DFT results

CoPtS₄ (space group P2/m, no. 10); r²SCAN+rVV10; reflectance (450 nm) 50 %; reflectance (550 nm) 44 %; reflectance (633 nm) 42 %; reflectance (650 nm) 41 %
AgTiS₂ (space group P6₃/mmc, no. 194); r2SCAN; reflectance (450 nm) 24 %; reflectance (550 nm) 28 %; reflectance (633 nm) 32 %; reflectance (650 nm) 32 %
Pd₄Zn₃Si (space group I4/mmm, no. 139); r2SCAN; reflectance (450 nm) 34 %; reflectance (550 nm) 52 %; reflectance (633 nm) 70 %; reflectance (650 nm) 73 %
PdNb4Se8 (space group P63/mmc); r2SCAN; reflectance (450 nm) 42 %; reflectance (550 nm) 37 %; reflectance (633 nm) 33 %; reflectance (650 nm) 33 %
SrLa₂Pd₂ (space group P4/mbm, no. 127); r2SCAN; reflectance (450 nm) 45 %; reflectance (550 nm) 54 %; reflectance (633 nm) 52 %; reflectance (650 nm) 52 %
ZrBi3 (space group Cmcm); r²SCAN+rVV10; reflectance (450 nm) 59 %; reflectance (550 nm) 61 %; reflectance (633 nm) 60 %; reflectance (650 nm) 60 %
La4Pt3Sn (space group Pmm2); r2SCAN; reflectance (450 nm) 45 %; reflectance (550 nm) 44 %; reflectance (633 nm) 48 %; reflectance (650 nm) 49 %
Sc₃PdGa₃Ge₂ (space group P6̄2m, no. 189); r2SCAN; reflectance (450 nm) 55 %; reflectance (550 nm) 52 %; reflectance (633 nm) 52 %; reflectance (650 nm) 51 %
Nb₂RuSi₂ (space group P4/mbm, no. 127); r2SCAN; reflectance (450 nm) 55 %; reflectance (550 nm) 53 %; reflectance (633 nm) 52 %; reflectance (650 nm) 52 %
Ag₂Zn₇Al₂ (space group C2/m, no. 12); r2SCAN; reflectance (450 nm) 77 %; reflectance (550 nm) 75 %; reflectance (633 nm) 75 %; reflectance (650 nm) 75 %
Sr₂Ir₃PdAs₄ (space group P4̄m2, no. 115); r2SCAN; reflectance (450 nm) 40 %; reflectance (550 nm) 41 %; reflectance (633 nm) 53 %; reflectance (650 nm) 56 %
Fe₂CoNi₃ (space group Cmmm, no. 65); r2SCAN; reflectance (450 nm) 61 %; reflectance (550 nm) 64 %; reflectance (633 nm) 62 %; reflectance (650 nm) 62 %